First-principles data

formula, space group, theory, "twist of the spin spiral, by the generalised Bloch theorem [° per nm]"
Ga5Co4Mn3, "P2/m, #10", LDA, 0